First-principles data

[r2SCAN meta-GGA] NaGdW2O8 [I-4]: formation energy = -2.73 eV/atom